{"compound": "In4AsSb2P", "space_group": "Pm, no. 6", "method": "DFT (r2SCAN)", "unit cell volume [Å³]": 248.6, "number of atoms in the cell": 8, "volume per atom [Å³]": 31.08}
{"compound": "CuGeF6", "space_group": "P-1, no. 2", "method": "HISS", "unit cell volume (8 atoms) [Å³]": 99.43}
{"compound": "CrAs", "space_group": "P4/nmm, no. 129", "method": "r²SCAN+rVV10", "unit cell volume (Z = 2) [Å³]": 65.96}
{"compound": "TlNb12As4Te12", "space_group": "Cm, no. 8", "method": "r²SCAN+rVV10", "unit cell volume [Å³]": 1353, "number of atoms in the cell": 58, "volume per atom [Å³]": 23.32}
{"compound": "PbS", "space_group": "P4/nmm, no. 129", "method": "rVV10", "unit cell volume [Å³]": 108.0, "number of formula units Z": 2}
{"compound": "rock-salt SnSe", "space_group": "Fm-3m, no. 225", "method": "DFT (LDA)", "unit cell volume (Z = 4) [Å³]": 204.1}
{"compound": "NbCoSi", "space_group": "F-43m, no. 216", "method": "hybrid DFT (HSE06)", "unit cell volume (12 atoms) [Å³]": 171.7, "volume per atom [Å³]": 14.31}
{"compound": "MnHgS2", "space_group": "P-4m2, no. 115", "method": "DFT-PBE", "remark": "not the ground state", "unit cell volume [Å³]": 96.96, "number of formula units Z": 1}